DFT results

According to MACE-MPA-0 (machine-learned potential), Mn₅Te₄ (space group I4/m) has an average volume per atom of 20 Å³/atom.
At the r2SCAN level, BaMgO₈Se₂ (space group R3̄) shows an energy above the hull (EAH) of 18 meV per atom, a cohesion energy of 4.33 eV/atom and a ρ of 4.49 g cm⁻³.
At the r2SCAN level, AgPSn₂ (space group R3̄m) shows an average volume per atom of 22 Å³/atom.
At the r2SCAN level, Al₂CaZn₂ (space group I4/mmm) shows a dip position in the reflection spectrum of 420 nm and a minimum reflectance of the dip of 56 %.
At the r2SCAN level, a self-localized electron in O₇TaY₃ (space group C222₁) shows an energy gain upon self-trapping of 0.84 eV, an energy level below the conduction band minimum of 2.05 eV and a distortion energy E_dist of 1.21 eV.
At the HSE06 level, Ag2ZnI4 (space group I-4) shows a calculated direct gap E_g^dir of 3.16 eV.
According to r2SCAN, Ir₃Sc₂Zn (space group P3̄m1) has an average Bader volume per Sc atom of 9.0 Å^3, an average Bader volume per Ir atom of 21.2 Å^3 and an average Bader volume per Zn atom of 11.1 Å^3.
At the r2SCAN level, the (112) AlGeNd surface (space group I4₁md) shows a surface energy per unit area of 1.0 J/m2.
At the r2SCAN+SOC level, V5Cr3 (space group P4/mmm) shows a MCA constant of -0.082 MJ/m³, a magnetic anisotropy ΔE of -0.013 meV per magnetic atom and a spin contribution to the magnetization of 0.13 T.
At the r2SCAN+rVV10 level, Au₂CsO₂Rb (space group Amm2) shows a conduction-band effective mass along a of 0.65 mₑ, an effective mass of electrons along the crystallographic b axis of 0.71 mₑ and a m_e* along c of 2.0 mₑ.
At the r2SCAN level, Au₂CuZn (space group P4/mmm) shows a mean atoms-in-molecules (AIM) charge on Cu of 0.36 e, a mean atoms-in-molecules (AIM) charge on Au of -0.50 e and a mean atoms-in-molecules (AIM) charge on Zn of 0.65 e.
According to r2SCAN, GaO₅Ra₃ (space group I4/mcm) has a calculated band gap E_g of 0.0 eV.